First-principles data

Crystal, Symmetry, Theory, Result
AgPdAu2In, P3m1, PET-OMat-S (machine-learned potential), unit cell volume (Z = 1) 100.5 Å³; volume per atom 20.10 Å³
trigonal NbHfCSi, P3̄m1, GGA-PBEsol, unit cell volume 115.3 Å³; number of atoms in the cell 8; volume per atom 14.42 Å³
cubic AlIrSc₂, F4̄3m, r²SCAN, unit cell volume 269.9 Å³; number of formula units Z 4; volume per atom 16.87 Å³
cubic CuFe₃, Pm3̄m, GGA-PBEsol, unit cell volume 43.46 Å³; number of formula units Z 1
La5Cu, P4/mmm, r²SCAN, unit cell volume (6 atoms) 200.6 Å³
ZrSiO4, I41/amd, MS1, unit cell volume (24 atoms) 265.0 Å³
monoclinic InTlSe₂O₆F₂, Pm, SevenNet-l3i5 (machine-learned potential), unit cell volume 197.7 Å³; number of atoms in the cell 12
orthorhombic SnO₂, Fddd, LAK, unit cell volume 332.9 Å³; number of formula units Z 8
HfTiPd, P4/nmm, r²SCAN, unit cell volume (6 atoms) 105.6 Å³
NbMo, Cmmm, GGA-PBE, unit cell volume (Z = 6) 202.5 Å³
trigonal Nb₃S₄Se₂, P3m1, rev-vdW-DF2, unit cell volume (Z = 1) 186.2 Å³
rhombohedral BiZn₂ScO₆, R3, LDA, "unit cell volume (hexagonal axes, Z = 3) 341.9 Å³"
CaAl2GeO6, P-1, r²SCAN, unit cell volume (20 atoms) 219.2 Å³; volume per atom 10.96 Å³
Sc6PtAl3, P21/m, r²SCAN, unit cell volume (Z = 2) 400.2 Å³
orthorhombic GaInS₂Se, Cmc2₁, LDA, unit cell volume 449.7 Å³; number of atoms in the cell 20
NiBSe3, C2/m, r²SCAN+rVV10, unit cell volume 360.2 Å³; number of atoms in the cell 20
rhombohedral HIrSSe, R3m, PBE0, unit cell volume (hexagonal axes) 222.8 Å³; number of formula units Z 3
monoclinic SnGe₃O₄, Pm, rev-vdW-DF2, unit cell volume 134.0 Å³; number of formula units Z 1
Ti2GaN, P63/mmc, r²SCAN, unit cell volume (8 atoms) 103.2 Å³
monoclinic AgCu₂Sc₈, C2/m, r²SCAN, unit cell volume 467.3 Å³; number of formula units Z 2
cubic Fe₂TiP, Fm3̄m, r²SCAN, unit cell volume 179.2 Å³; number of atoms in the cell 16
tetragonal SnK₂BrI₃, I4mm, HSE, unit cell volume 671.4 Å³; number of atoms in the cell 14
tetragonal Ga₄PN₂Sb, P4̄m2, PBEsol+D3(BJ), unit cell volume (Z = 1) 133.1 Å³
tetragonal ordered Sc₀.₈Ga₀.₂N, I4/mmm, GGA-PBEsol, unit cell volume 218.1 Å³; number of atoms in the cell 20